Compound; Symmetry; System; Functional; Median free path (heat carriers) [nm]; Median speed (heat carriers) [km/s]; Median lifetime (heat carriers) [ps]
Cu2MgSiSe2S2; Fmm2; temperature: 300 K; r2SCAN meta-GGA; 120; 2.5; 43
Bi12NbO20; I23; temperature: 300 K; r2SCAN meta-GGA; 21; 1.6; 12